When monoclinic Rb$_3$Pu(PO$_4$)$_2$ [C2/m] is calculated with r2SCAN+U, the electrons per atom (filled shells, P 3p) is 1.1, the band centre from the valence band top (filled shells, P 3p) is -6.62 eV, the electrons per atom (filled shells, O 2p) is 5.0 and the band centre from the valence band top (filled shells, O 2p) is -4.34 eV.
When rhombohedral Ag$_6$SbAsS$_6$ [R3] is calculated with r2SCAN, the electrons per atom (filled shells, Ag 4d) is 9.8, the band centre from the valence band top (filled shells, Ag 4d) is -3.89 eV, the electrons per atom (filled shells, Sb 5s) is 1.8, the band centre from the valence band top (filled shells, Sb 5s) is -9.06 eV, the electrons per atom (filled shells, Sb 5p) is 2.5 and the electrons per atom (filled shells, As 4s) is 1.8.
When LiTcF5 [C2/c] is calculated with r2SCAN, the electrons per atom (filled shells, Tc 4d) is 4.5, the band centre from the valence band top (filled shells, Tc 4d) is -3.52 eV, the electrons per atom (filled shells, F 2p) is 5.6 and the band centre from the valence band top (filled shells, F 2p) is -4.32 eV.
When tetragonal FeSb$_2$O$_4$ [P4$_2$/mbc] is calculated with r2SCAN+U, the electrons per atom (filled shells, Fe 3d) is 6.2, the band centre from the valence band top (filled shells, Fe 3d) is -3.28 eV, the electrons per atom (filled shells, Sb 5s) is 1.5, the band centre from the valence band top (filled shells, Sb 5s) is -7.51 eV, the electrons per atom (filled shells, Sb 5p) is 1.6 and the band centre from the valence band top (filled shells, Sb 5p) is -4.77 eV.
When monoclinic Sc$_6$GeTe$_5$ [C2/m] is calculated with r2SCAN, the electrons per atom (filled shells, Sc 3d) is 1.9, the band centre from the Fermi level (filled shells, Sc 3d) is -2.66 eV, the electrons per atom (filled shells, Ge 4s) is 1.4, the band centre from the Fermi level (filled shells, Ge 4s) is -9.03 eV, the electrons per atom (filled shells, Ge 4p) is 3.4 and the band centre from the Fermi level (filled shells, Ge 4p) is -2.51 eV.
We ran r2SCAN on rhombohedral CoRhTe$_6$ [R$\bar{3}$] and found that its electrons per atom (filled shells, Te 5p) is 4.1 and its band centre from the Fermi level (filled shells, Te 5p) is -3.40 eV.
We ran r2SCAN on hexagonal HfCuGa [P6$_3$/mmc] and found that its electrons per atom (filled shells, Ga 4p) is 2.7 and its band centre from the Fermi level (filled shells, Ga 4p) is -2.83 eV.
When hexagonal Pt$_2$SbTe$_2$ [P6$_3$/mmc] is calculated with r2SCAN+rVV10, the electrons per atom (filled shells, Te 5s) is 1.9, the band centre from the Fermi level (filled shells, Te 5s) is -11.85 eV, the electrons per atom (filled shells, Te 5p) is 4.1 and the band centre from the Fermi level (filled shells, Te 5p) is -3.71 eV.
We ran r2SCAN on cubic ScTiFeCo [F$\bar{4}$3m] and found that its electrons per atom (filled shells, Sc 3d) is 2.1, its band centre from the Fermi level (filled shells, Sc 3d) is -2.00 eV, its electrons per atom (filled shells, Ti 3d) is 2.9, its band centre from the Fermi level (filled shells, Ti 3d) is -1.82 eV, its electrons per atom (filled shells, Fe 3d) is 7.0 and its band centre from the Fermi level (filled shells, Fe 3d) is -1.43 eV.
When monoclinic La$_2$ZnNiO$_6$ [C2/m] is calculated with r2SCAN+U, the electrons per atom (filled shells, Ni 3d) is 8.0, the band centre from the valence band top (filled shells, Ni 3d) is -3.53 eV, the electrons per atom (filled shells, O 2p) is 4.9 and the band centre from the valence band top (filled shells, O 2p) is -2.25 eV.
When Pd4Ag3Bi [I4/mmm] is calculated with r2SCAN, the electrons per atom (filled shells, Pd 4d) is 9.4, the band centre from the Fermi level (filled shells, Pd 4d) is -2.56 eV, the electrons per atom (filled shells, Ag 4d) is 9.8, the band centre from the Fermi level (filled shells, Ag 4d) is -4.49 eV, the electrons per atom (filled shells, Bi 6s) is 1.7 and the band centre from the Fermi level (filled shells, Bi 6s) is -11.57 eV.
When rhombohedral CsBiIn$_2$Br$_6$ [R3] is calculated with r2SCAN+rVV10, the electrons per atom (filled shells, Cs 5p) is 6.0, the band centre from the valence band top (filled shells, Cs 5p) is -8.69 eV, the electrons per atom (filled shells, Bi 6s) is 2.0, the band centre from the valence band top (filled shells, Bi 6s) is -10.81 eV, the electrons per atom (filled shells, Bi 6p) is 2.0 and the electrons per atom (filled shells, In 5s) is 1.9.
We ran r2SCAN on rhombohedral Zr$_2$BiP [R3m] and found that its electrons per atom (filled shells, P 3p) is 3.7 and its band centre from the Fermi level (filled shells, P 3p) is -4.27 eV.
We ran r2SCAN+rVV10 on monoclinic Sb$_2$AsSe [Cm] and found that its electrons per atom (filled shells, As 4p) is 3.5, its band centre from the Fermi level (filled shells, As 4p) is -3.49 eV, its electrons per atom (filled shells, Se 4p) is 4.4 and its band centre from the Fermi level (filled shells, Se 4p) is -3.71 eV.
We ran r2SCAN on tetragonal Ca$_2$GaSn$_4$ [I4/mmm] and found that its electrons per atom (filled shells, Sn 5p) is 2.9 and its band centre from the Fermi level (filled shells, Sn 5p) is -2.47 eV.
When cubic Sc$_{12}$Co$_6$Sb [Im$\bar{3}$] is calculated with r2SCAN, the electrons per atom (filled shells, Sc 3d) is 1.9, the band centre from the Fermi level (filled shells, Sc 3d) is -1.58 eV, the electrons per atom (filled shells, Co 3d) is 8.0, the band centre from the Fermi level (filled shells, Co 3d) is -1.96 eV, the electrons per atom (filled shells, Sb 5s) is 1.6 and the band centre from the Fermi level (filled shells, Sb 5s) is -10.23 eV.
We ran r2SCAN+U on Ca3Mn2Ge3O12 [I41/a] and found that its electrons per atom (filled shells, O 2p) is 5.1 and its band centre from the valence band top (filled shells, O 2p) is -3.32 eV.
When monoclinic Y$_5$ZrAs$_6$ [C2/m] is calculated with r2SCAN, the electrons per atom (filled shells, Y 4d) is 2.0, the electrons per atom (filled shells, Zr 4d) is 2.8, the electrons per atom (filled shells, As 4s) is 1.5, the band centre from the Fermi level (filled shells, As 4s) is -11.02 eV, the electrons per atom (filled shells, As 4p) is 3.9 and the band centre from the Fermi level (filled shells, As 4p) is -2.96 eV.
We ran r2SCAN on monoclinic KAsH [C2/m] and found that its electrons per atom (filled shells, H 1s) is 0.9 and its band centre from the valence band top (filled shells, H 1s) is -6.23 eV.
When cubic NaEuFeH$_6$ [F$\bar{4}$3m] is calculated with r2SCAN, the electrons per atom (filled shells, Eu 5d) is 1.6, the band centre from the valence band top (filled shells, Eu 5d) is -3.78 eV, the electrons per atom (filled shells, Eu 4f) is 6.7, the band centre from the valence band top (filled shells, Eu 4f) is -0.19 eV, the electrons per atom (filled shells, Fe 3d) is 6.9 and the band centre from the valence band top (filled shells, Fe 3d) is -1.93 eV.
When Mg3NiIr2 [Cmmm] is calculated with r2SCAN, the electrons per atom (filled shells, Ni 3d) is 9.0, the band centre from the Fermi level (filled shells, Ni 3d) is -1.41 eV, the electrons per atom (filled shells, Ir 5d) is 8.6 and the band centre from the Fermi level (filled shells, Ir 5d) is -2.01 eV.
We ran r2SCAN on orthorhombic VW [Imma] and found that its electrons per atom (filled shells, V 3d) is 3.9, its band centre from the Fermi level (filled shells, V 3d) is -1.55 eV, its electrons per atom (filled shells, W 5d) is 5.1 and its band centre from the Fermi level (filled shells, W 5d) is -2.29 eV.
We ran r2SCAN on MgZrRhGa [F-43m] and found that its electrons per atom (filled shells, Zr 4d) is 3.3, its band centre from the Fermi level (filled shells, Zr 4d) is -2.21 eV, its electrons per atom (filled shells, Rh 4d) is 8.4, its band centre from the Fermi level (filled shells, Rh 4d) is -2.47 eV, its electrons per atom (filled shells, Ga 4s) is 1.3 and its band centre from the Fermi level (filled shells, Ga 4s) is -6.84 eV.
We ran r2SCAN+rVV10 on monoclinic Zn$_3$Te$_2$Se [Cc] and found that its electrons per atom (filled shells, Zn 3d) is 10, its band centre from the valence band top (filled shells, Zn 3d) is -6.83 eV, its electrons per atom (filled shells, Te 5s) is 1.9, its band centre from the valence band top (filled shells, Te 5s) is -11.12 eV, its electrons per atom (filled shells, Te 5p) is 5.1 and its band centre from the valence band top (filled shells, Te 5p) is -2.37 eV.
When trigonal LaY$_2$Se$_3$ [P$\bar{3}$m1] is calculated with r2SCAN+rVV10, the electrons per atom (filled shells, La 5d) is 2.2, the electrons per atom (filled shells, La 4f) is 0.2, the band centre from the Fermi level (filled shells, La 4f) is -2.12 eV, the electrons per atom (filled shells, Y 4d) is 2.1, the electrons per atom (filled shells, Se 4p) is 4.5 and the band centre from the Fermi level (filled shells, Se 4p) is -5.01 eV.
We ran r2SCAN on tetragonal YPd$_2$Si$_2$ [I4/mmm] and found that its electrons per atom (filled shells, Y 4d) is 2.1, its band centre from the Fermi level (filled shells, Y 4d) is -2.62 eV, its electrons per atom (filled shells, Pd 4d) is 9.3, its band centre from the Fermi level (filled shells, Pd 4d) is -3.96 eV, its electrons per atom (filled shells, Si 3p) is 3.0 and its band centre from the Fermi level (filled shells, Si 3p) is -3.68 eV.
We ran r2SCAN on orthorhombic Cu$_8$Zn$_2$Ga [Immm] and found that its electrons per atom (filled shells, Ga 4p) is 3.0 and its band centre from the Fermi level (filled shells, Ga 4p) is -4.11 eV.
We ran r2SCAN on monoclinic CsS$_2$IO$_8$ [C2/m] and found that its electrons per atom (filled shells, O 2p) is 4.8 and its band centre from the valence band top (filled shells, O 2p) is -2.99 eV.
When triclinic LiMnV(PO$_4$)$_3$ [P$\bar{1}$] is calculated with r2SCAN+U, the electrons per atom (filled shells, Mn 3d) is 4.8, the band centre from the valence band top (filled shells, Mn 3d) is -3.47 eV, the electrons per atom (filled shells, V 3d) is 2.8, the band centre from the valence band top (filled shells, V 3d) is -4.89 eV, the electrons per atom (filled shells, P 3p) is 1.0 and the band centre from the valence band top (filled shells, P 3p) is -5.69 eV.
We ran r2SCAN+rVV10 on cubic Au$_3$HfTe$_4$ [P$\bar{4}$3m] and found that its electrons per atom (filled shells, Au 5d) is 9.7, its band centre from the Fermi level (filled shells, Au 5d) is -4.36 eV, its electrons per atom (filled shells, Hf 5d) is 3.1, its band centre from the Fermi level (filled shells, Hf 5d) is -2.53 eV, its electrons per atom (filled shells, Te 5s) is 1.9 and its band centre from the Fermi level (filled shells, Te 5s) is -11.22 eV.
When tetragonal MgTiTa [P4/nmm] is calculated with r2SCAN, the electrons per atom (filled shells, Ti 3d) is 2.9, the band centre from the Fermi level (filled shells, Ti 3d) is -1.23 eV, the electrons per atom (filled shells, Ta 5d) is 4.2 and the band centre from the Fermi level (filled shells, Ta 5d) is -1.72 eV.
We ran r2SCAN+rVV10 on triclinic C$_{20}$H$_{14}$Co [P$\bar{1}$] and found that its electrons per atom (filled shells, Co 3d) is 7.6, its band centre from the valence band top (filled shells, Co 3d) is -2.59 eV, its electrons per atom (filled shells, C 2p) is 3.0, its band centre from the valence band top (filled shells, C 2p) is -7.26 eV, its electrons per atom (filled shells, H 1s) is 0.6 and its band centre from the valence band top (filled shells, H 1s) is -8.14 eV.